Computed values

Task: estimate the HSE06 result for BaPbBr2F2 (P4mm, #99).
Answer: computed minimum direct band gap 4.39 eV, computed SOC-corrected band gap 3.81 eV and computed E_g^dir (with SOC) 3.90 eV

Task: estimate the r2SCAN result for amorphous Zr62Ti38 (remark: a learned potential made the glass; some cells are partly ordered; this method failed its lab check).
Answer: total thermal conductivity κ_tot at 600 K 10.2 W/m-K